At the r2SCAN+rVV10 level, AgInSiSe4 (I-4) (at a temperature of 300 K) shows a phonon thermal conductivity of 1.5 W/mK, a κ_L (isotopically pure) of 1.5 W/mK, a lattice thermal conductivity of a polycrystal with 100 nm grains of 0.95 W/mK, a lattice thermal diffusivity α_L of 1.0 mm²/s, an isochoric heat capacity per unit volume of 1.44 MJ/(m³ K) and an anharmonic phonon linewidth as a percentage of phonon frequency (weighted by heat capacity) of 2.7.

According to r²SCAN, ordered Mg0.125Zn0.875O (Cm) (at a temperature of 300 K) has a phonon thermal conductivity of 27 W/mK, a κ_L (isotopically pure) of 29 W/mK, a lattice thermal conductivity of a polycrystal with 100 nm grains of 12 W/mK, a lattice thermal diffusivity α_L of 9.8 mm²/s, an isochoric heat capacity per unit volume of 2.78 MJ/(m³ K) and an anharmonic phonon linewidth as a percentage of phonon frequency (weighted by heat capacity) of 0.91.

At the r2SCAN+U level, HfTaMoO6 (hafnium tantalum molybdenum oxide) (P-31c) (at a temperature of 600 K) shows an a-axis lattice thermal conductivity of 6.0 W/mK, a b-axis lattice thermal conductivity of 6.0 W/mK and a c-axis phonon thermal conductivity k_ph of 4.3 W/mK.

At the r²SCAN level, Y2GeO4(CO3) (P-1) (at a temperature of 600 K) shows a phonon thermal conductivity of 2.0 W/mK, a κ_L (isotopically pure) of 2.0 W/mK, a lattice thermal conductivity of a polycrystal with 100 nm grains of 1.8 W/mK, a lattice thermal diffusivity α_L of 0.67 mm²/s, an isochoric heat capacity per unit volume of 3.04 MJ/(m³ K) and an anharmonic phonon linewidth as a percentage of phonon frequency (weighted by heat capacity) of 4.3.